According to DFT (r2SCAN), monoclinic Ho4B6O15 [No. 15] has a mean Bader charge (Ho) of 2.26 e, a mean Bader charge (B) of 2.43 e and a mean Bader charge (O) of -1.58 e.

At the DFT (r2SCAN) level, monoclinic Ca8Rh2Ir [No. 8] shows a field gradient Vzz (Rh) of -6.12 ×10²¹ V/m² and a field gradient's asymmetry (Rh) of 0.17.

At the r2SCAN+rVV10 level, orthorhombic Pb5Bi3 [No. 65] shows an energy of formation of 0.05 eV/atom.

According to r2SCAN with HSE06 band edges, a Ti3SiC2/Si(001) stack (remark: this method failed its lab check) has an electron barrier of 0.46 eV and a hole barrier of 0.66 eV.